Calculated properties

1. RuAsSe (P2_13): DFT-r2SCAN unit cell volume 215.5 Å³, number of formula units Z 4
2. Y5Sn2Se5 (I4/mmm): DFT-r2SCAN unit cell volume (24 atoms) 603.4 Å³, volume per atom 25.14 Å³
3. B2Al4N3As3 (Cm): DFT-PBEsol unit cell volume 358.2 Å³, number of atoms in the cell 24
4. kesterite-type CZTS: DFT-PBE unit cell volume (16 atoms) 327.0 Å³
5. Zn2LaSi2 (P4/mmm): DFT-HSE06 unit cell volume (Z = 1) 94.56 Å³
6. TaSi3Ge4 (P-43m): SevenNet-0 (machine-learned potential) unit cell volume (8 atoms) 183.4 Å³
7. TiVMn2B2 (Fmm2): DFT-PBEsol unit cell volume (Z = 4) 232.8 Å³
8. IrGe2 (Pnnm): PET-OMat-S (machine-learned potential) unit cell volume (Z = 2) 105.5 Å³
9. Cs2Cd3Te4 (Ibam): optB88-vdW unit cell volume 1392 Å³, number of atoms in the cell 36, volume per atom 38.67 Å³
10. Cd3F2Br4 (I4/mmm): SevenNet-l3i5+D3(BJ) (machine-learned potential) unit cell volume (18 atoms) 553.6 Å³, volume per atom 30.76 Å³
11. AgCuHgGeSe4 (I-4): N12 unit cell volume 394.1 Å³, number of formula units Z 2, volume per atom 24.63 Å³
12. calcite-type aluminum orthoborate (R-3c): CHGNet 0.3.0 (machine-learned potential) unit cell volume (hexagonal axes) 242.8 Å³, number of atoms in the cell 30